Simulation summary

Task: estimate the r2SCAN result for Ni12ZnGa3 in P4/mmm.
Answer: mean Bader charge (Ni) -0.14 e, mean Bader charge (Zn) 0.32 e and mean Bader charge (Ga) 0.46 e